Computed values

Within r2SCAN+rVV10, ZnPo (space group F-43m) is found to have a Zn phonon band center of 133 cm⁻¹ and a Po phonon band center of 82 cm⁻¹.